When KTlMgBr$_4$ in P2$_1$/m, #11 is calculated with r2SCAN shifted to the HSE06 gap with spin–orbit coupling, the refractive index along the b axis at 589 nm is 1.87, the refractive index at 589 nm nearly parallel to a* is 1.88 and the refractive index n for 589 nm light polarised at 7° to the c axis is 1.91. When C$_{32}$H$_{26}$CuN$_8$O$_{10}$ in P$\bar{1}$, #2 is calculated with r2SCAN+rVV10 shifted to the HSE06 gap, the refractive index n for 589 nm light polarised at 27° to the c axis is 1.56, the index of refraction at 40° to the b-axis for a wavelength of 589 nm is 1.81 and the index of refraction at 50° to the b-axis for a wavelength of 589 nm is 1.92. We ran r2SCAN+U shifted to the HSE06 gap on La$_2$FePdO$_6$ in C2/m, #12 and found that its refractive index along the b axis at 589 nm is 2.80, its refractive index n for 589 nm light polarised at 9° to the c axis is 2.86 and its refractive index at 589 nm nearly parallel to a* is 3.15. When CoSn$_2$F$_{11}$ in Ibam, #72 is calculated with r2SCAN+U shifted to the HSE06 gap, the refractive index n along [100] at λ = 589 nm is 1.54, the refractive index along the b axis at 589 nm is 1.61 and the refractive index n$_c$ at 589 nm is 1.59. When K$_2$SeS$_2$ in Cmc2$_1$, #36 is calculated with r2SCAN+rVV10 shifted to the HSE06 gap, the refractive index n along [100] at λ = 589 nm is 2.75, the refractive index along the b axis at 589 nm is 1.95 and the refractive index n$_c$ at 589 nm is 2.56. We ran r2SCAN+rVV10 shifted to the HSE06 gap on Hf2TeSe3 in P-3m1 and found that its refractive index for 589 nm light polarised normal to the c axis is 4.49 and its refractive index n$_c$ at 589 nm is 3.23. When Cs2CaAt2Cl2 in I4/mmm is calculated with r2SCAN+rVV10 shifted to the HSE06 gap, the refractive index for 589 nm light polarised normal to the c axis is 1.86 and the refractive index n$_c$ at 589 nm is 1.90. When MgTeCl$_6$ in C2/m, #12 is calculated with r2SCAN shifted to the HSE06 gap with spin–orbit coupling, the refractive index along the b axis at 589 nm is 2.21, the refractive index n at 32° from [100] (λ = 589 nm) is 2.31 and the refractive index n for 589 nm light polarised at 50° to the c axis is 2.32. We ran r2SCAN+U shifted to the HSE06 gap on KYbFeO$_3$ in Cmcm, #63 and found that its refractive index n along [100] at λ = 589 nm is 2.05, its refractive index along the b axis at 589 nm is 1.79 and its refractive index n$_c$ at 589 nm is 2.00. We ran r2SCAN shifted to the HSE06 gap on Tl$_2$SnF$_4$ in P2$_1$/m, #11 and found that its refractive index n for 589 nm light polarised at 53° to the c axis is 2.00, its refractive index n at 28° from [100] (λ = 589 nm) is 2.05 and its refractive index along the b axis at 589 nm is 2.16. When CsAgTeF6 in P1 is calculated with r2SCAN shifted to the HSE06 gap, the refractive index n at 16° from [100] (λ = 589 nm) is 1.54, the refractive index n for 589 nm light polarised at 31° to the c axis is 1.61 and the index of refraction at 54° to the b-axis for a wavelength of 589 nm is 1.61. We ran r2SCAN shifted to the HSE06 gap on K$_2$TlLaO$_4$ in P2/m, #10 and found that its RI (λ = 589 nm, ⊥ ab plane) is 2.01, its refractive index n along [100] at λ = 589 nm is 2.14 and its refractive index along the b axis at 589 nm is 2.17. We ran r2SCAN shifted to the HSE06 gap on Na$_2$PdSe$_2$ in Immm, #71 and found that its refractive index n along [100] at λ = 589 nm is 3.94, its refractive index along the b axis at 589 nm is 4.17 and its refractive index n$_c$ at 589 nm is 2.16. We ran r2SCAN+rVV10 shifted to the HSE06 gap on KAgSe2 in C2/c and found that its refractive index n at 46° from [100] (λ = 589 nm) is 2.81, its refractive index n for 589 nm light polarised at 27° to the c axis is 3.63 and its refractive index along the b axis at 589 nm is 4.45. We ran r2SCAN+rVV10 shifted to the HSE06 gap on K2YInCl6 in R3 and found that its refractive index for 589 nm light polarised normal to the c axis is 1.78 and its refractive index n$_c$ at 589 nm is 1.77. When KUO$_2$(CO$_3$) in P6$_3$/mmc, #194 is calculated with r2SCAN+U shifted to the HSE06 gap, the refractive index for 589 nm light polarised normal to the c axis is 1.69 and the refractive index n$_c$ at 589 nm is 1.81. We ran r2SCAN shifted to the HSE06 gap on MoTiAgO6 in No. 1 and found that its refractive index n at 39° from [100] (λ = 589 nm) is 1.87, its refractive index n for 589 nm light polarised at 30° to the c axis is 1.80 and its refractive index n at 60° from [100] (λ = 589 nm) is 2.35. When HP2-SiS$_2$ in P2$_1$/c, #14 is calculated with r2SCAN shifted to the HSE06 gap, the refractive index n for 589 nm light polarised at 33° to the c axis is 2.20, the refractive index along the b axis at 589 nm is 2.27 and the refractive index n at 21° from [100] (λ = 589 nm) is 2.28. When Cs2KNaSe2 in Ibam is calculated with r2SCAN+rVV10 shifted to the HSE06 gap, the refractive index n along [100] at λ = 589 nm is 2.04, the refractive index along the b axis at 589 nm is 2.07 and the refractive index n$_c$ at 589 nm is 2.03. We ran r2SCAN shifted to the HSE06 gap on K$_3$Sc$_3$TiS$_8$ in R$\bar{3}$m, #166 and found that its refractive index for 589 nm light polarised normal to the c axis is 3.06 and its refractive index n$_c$ at 589 nm is 2.38. When NaCu$_2$TeCl$_8$ in P$\bar{1}$, #2 is calculated with r2SCAN+rVV10 shifted to the HSE06 gap, the refractive index n for 589 nm light polarised at 50° to the c axis is 1.96, the index of refraction at 37° to the b-axis for a wavelength of 589 nm is 2.12 and the refractive index n at 18° from [100] (λ = 589 nm) is 2.22. When Ba$_4$SrRu$_3$O$_{12}$ in P6$_3$mc, #186 is calculated with r2SCAN shifted to the HSE06 gap, the refractive index for 589 nm light polarised normal to the c axis is 2.91 and the refractive index n$_c$ at 589 nm is 3.35. We ran r2SCAN+rVV10 shifted to the HSE06 gap on C$_{17}$H$_{17}$NO$_4$Zn in C2, #5 and found that its refractive index n for 589 nm light polarised at 16° to the c axis is 1.60, its refractive index along the b axis at 589 nm is 1.71 and its refractive index n at 16° from [100] (λ = 589 nm) is 1.80. When Cs$_4$K$_3$NaF$_8$ in R$\bar{3}$m, #166 is calculated with r2SCAN shifted to the HSE06 gap, the refractive index for 589 nm light polarised normal to the c axis is 1.49 and the refractive index n$_c$ at 589 nm is 1.48.